Simulation summary

VTi3N4 (space group Cmmm, No. 65)
functional: r2SCAN
G: 201 GPa
elastic modulus: 488 GPa
Poisson coefficient: 0.21
crystal density: 5.54 g/cm3
bulk modulus under hydrostatic loading: 283 GPa
universal anisotropy index A^U: 0.09

SnCoS (space group P2_1/c, No. 14)
functional: r²SCAN+SOC
valence-band spin splitting: 0.00 meV
linear spin-splitting coefficient for holes: 0.00 eV Å
conduction-band spin splitting: 0.00 meV
CB spin-splitting coefficient α: 0.00 eV Å